Computed values

When the Mössbauer hyperfine parameters of 119Sn in Ca₂Rh₂ZnSn₃ (space group Cm) is calculated with r²SCAN, the mean isomer shift δ with respect to CaSnO₃ or SnO₂ is 1.80 mm/s.

When the Mössbauer hyperfine parameters of 119Sn in NbPd₁₂Sn₃ (space group P4/mmm) is calculated with r²SCAN, the mean isomer shift δ with respect to CaSnO₃ or SnO₂ is 1.67 mm/s.

We ran r²SCAN on the 119Sn Mössbauer spectrum of BaSrRh2Sn2 (space group P4mm) and found that its mean isomer shift δ with respect to CaSnO₃ or SnO₂ is 1.80 mm/s.

When the Mössbauer hyperfine parameters of 119Sn in Ba₃AlSn₂ (space group Pnma) is calculated with r²SCAN, the mean isomer shift δ with respect to CaSnO₃ or SnO₂ is 1.94 mm/s.

When the Mössbauer hyperfine parameters of 119Sn in CaSn₂GeTe₄ (space group P2/m) is calculated with r2SCAN+rVV10, the mean isomer shift δ with respect to CaSnO₃ or SnO₂ is 3.65 mm/s.

When the Mössbauer hyperfine parameters of 119Sn in Ba₄Sn₃MoO₁₂ (space group I4/mmm) is calculated with r²SCAN, the mean isomer shift δ with respect to CaSnO₃ or SnO₂ is 0.04 mm/s.

When the 119Sn Mössbauer spectrum of La6MgSn2S14 (space group P3) is calculated with r²SCAN, the mean isomer shift δ with respect to CaSnO₃ or SnO₂ is 1.32 mm/s.

We ran r2SCAN+rVV10 on the Mössbauer hyperfine parameters of 119Sn in Sn₄SiAs₆ (space group Cc) and found that its mean isomer shift δ with respect to CaSnO₃ or SnO₂ is 2.25 mm/s.

When the 119Sn Mössbauer spectrum of Ni3Sn5Sb (space group P2/m) is calculated with r²SCAN, the mean isomer shift δ with respect to CaSnO₃ or SnO₂ is 2.30 mm/s.

When the Mössbauer hyperfine parameters of 119Sn in La₂YbPdPt₂Sn₃ (space group Amm2) is calculated with r²SCAN, the mean isomer shift δ with respect to CaSnO₃ or SnO₂ is 1.83 mm/s.

When the 119Sn Mössbauer spectrum of MnInSn2S5 (space group P21) is calculated with r2SCAN+rVV10, the mean isomer shift δ with respect to CaSnO₃ or SnO₂ is 2.95 mm/s.

We ran r²SCAN on the Mössbauer hyperfine parameters of 119Sn in NbPd₁₅Sn₄ (space group P4/mmm) and found that its mean isomer shift δ with respect to CaSnO₃ or SnO₂ is 1.68 mm/s.

We ran r²SCAN on the Mössbauer hyperfine parameters of 119Sn in YMgSn₂ (space group I4̄2m) and found that its mean isomer shift δ with respect to CaSnO₃ or SnO₂ is 2.05 mm/s.

We ran r²SCAN on the Mössbauer hyperfine parameters of 119Sn in Au₈Sn₃Bi₃ (space group C2/m) and found that its mean isomer shift δ with respect to CaSnO₃ or SnO₂ is 2.40 mm/s.

We ran r²SCAN on the Mössbauer hyperfine parameters of 119Sn in Ba₃Ir₄Sn₁₆ (space group I4/mmm) and found that its mean isomer shift δ with respect to CaSnO₃ or SnO₂ is 2.18 mm/s.

When the Mössbauer hyperfine parameters of 119Sn in CaRh₃Sn₆ (space group Cmcm) is calculated with r²SCAN, the mean isomer shift δ with respect to CaSnO₃ or SnO₂ is 2.03 mm/s.